Within r²SCAN, HfZr6Zn2 (space group No. 2) is found to have an optical dielectric constant (real part, 633 nm) of -5.7 and an ε″(633 nm) of 22.
Within r²SCAN, the (101) surface of Sr2FeMoO6 (space group I4/m) (ending in half a plane of Fe over O) is found to have a surface energy per unit area of 1.1 J/m^2.